Simulation summary

We ran r2SCAN on LaGeSi (space group P-6m2) and found that its magnetic moment is 0.00 μB/formula unit.
When monoclinic Na2 Np1 O6 U1 (space group #14) is calculated with r2SCAN+U, the magnetic moment is 0.00 μB/formula unit.
We ran r2SCAN on hexagonal Gd1 Pt5 (space group #191) and found that its magnetic moment is 7.0 μB/formula unit.
We ran r2SCAN+rVV10 on tetragonal Cu1 K1 Te2 Zn1 (space group #119) and found that its magnetic moment is 0.00 μB/formula unit.